Computed values

## ZnCr2O4 (space group Fd-3m)
HSE06+D3 results
remark: the highest of several
longitudinal optical phonon frequency at the Γ point: 737 1/cm